DFT results

Q: What does r2SCAN meta-GGA give for CaZnAsF (#129)?
A: The elastic modulus c11 is 152 GPa, the elastic modulus c12 is 22.7 GPa, the elastic modulus c13 is 38.7 GPa, the elastic modulus c33 is 97.0 GPa, the elastic modulus c44 is 30.1 GPa and the elastic modulus c66 is 22.2 GPa.